Simulation summary

We ran DSH on a neutral interstitial hydrogen atom in AsOF (space group P2₁) (supercell of 36 atoms) (remark: doubtful) and found that its theoretical max. energy gap near EF is 4.278 eV.

When Cd substituting for As (site 1 of 3) in ScAs3S6 (space group P21/m) (1 in 12) is calculated with r²SCAN+D3(BJ), the theoretical max. energy gap near EF is 0.907 eV and the theoretical gap between the highest occupied and lowest unoccupied levels is 0.000 eV.